{"formula": "Fm-3m NaCl(100) on P3121 Te(10-10)", "xc": "r²SCAN+rVV10", "work of separation (WoS) [J m-2]": 0.18, "shortest interatomic distance across the interface [Å]": 3.36, "interface dipole potential step ΔV [eV]": -0.08}
{"formula": "melt-quenched amorphous GeSeS (atomic ratio Ge:Se:S = 13:57:30)", "xc": "r²SCAN+rVV10", "remark": "a learned potential made the glass", "density ρ [g/cm3]": 3.58}
{"formula": "S6TiZr2", "sg": "C2/m", "xc": "r2SCAN", "r²SCAN energy gap without spin-orbit interaction [eV]": 0.73}
{"formula": "C34H28CoN4O10", "sg": "P-1", "xc": "r²SCAN+rVV10", "E_f [eV/atom]": -0.28}
{"formula": "F4SrZn", "sg": "P21/c", "xc": "r2SCAN", "energy above the hull (EAH) [meV atom⁻¹]": 52, "E_coh [eV/atom]": 4.49, "density ρ [g/cm3]": 4.61}
{"formula": "La4Sc", "sg": "I4/m", "xc": "r²SCAN+SOC", "atomic volume [Å^3/atom]": 34.3}
{"formula": "double perovskite Ca2GaO6Ta", "xc": "r2SCAN", "hole effective mass at 13 degrees from the direction perpendicular to the bc plane [mₑ]": 4.6, "effective mass of holes in the b direction [mₑ]": 4.6, "m_h at 13° to [001] [mₑ]": 5.2}
{"formula": "NaRb3Si4", "sg": "P21/c", "xc": "r2SCAN", "EFG V_zz (Na) [×10²¹ V/m²]": 1.41, "η of the EFG at Na": 0.73, "magnitude of the Na quadrupole coupling constant [MHz]": 3.54, "highest-frequency Na NQR line [MHz]": 1.92}